First-principles data

With DFT-r2SCAN, we obtain for the 193Ir Mössbauer resonance in Sc2Ir12Si7 (space group P-6) a mean isomer shift against Ir metal of -0.37 mm/s. Calculations on the 193Ir Mössbauer resonance in VIr3Ga2 (space group P4/mmm) with DFT-r2SCAN yield a mean isomer shift against Ir metal of -0.15 mm/s. With DFT-r2SCAN, we obtain for the 193Ir Mössbauer spectrum of Ti2Ir3Ga2 (space group R-3m) a mean isomer shift against Ir metal of 0.64 mm/s. With DFT-r2SCAN, we obtain for the 193Ir Mössbauer resonance in NiRh2Ir9 (space group P4/mmm) a mean isomer shift against Ir metal of 0.26 mm/s. Calculations on the 193Ir Mössbauer resonance in Sr2Ir4InSn3 (space group P-4m2) with DFT-r2SCAN yield a mean isomer shift against Ir metal of -0.19 mm/s. Calculations on the 193Ir Mössbauer resonance in Sc6Ir7Ga16 (space group Fm-3m) with DFT-r2SCAN yield a mean isomer shift against Ir metal of -0.05 mm/s.